{"compound": "TaVSi₄", "space_group": "P2", "method": "PET-OMat-S (machine-learned potential)", "ΔE_f [eV/atom]": -0.46}
{"compound": "AuBe", "space_group": "Pm-3m", "method": "PBE", "ΔE_f [eV/atom]": -0.12}